Simulation summary

Compound & Space group & System & Functional & Remark & Result \\
\hline
defect zinc-blende Si$_3$P$_4$ & - & As atom occupying a Si lattice site, at the defect's most favorable μ limit & r2SCAN with HSE06 band edges & further charges may be stable & formation energy in the +1 charge state with the Fermi level at the valence band maximum 0.37 eV; formation energy in the 0 charge state with the Fermi level at the valence band maximum 1.34 eV \\
cadmium indium aluminum telluride CdInAlTe$_4$ & I-4 & same cell size and shape as ZnInAlTe$_4$ & r²SCAN & - & mean distance to the closest neighbouring atom 2.670 angstrom; mean Cd-site bond distance (CN = 4) 2.804 angstrom \\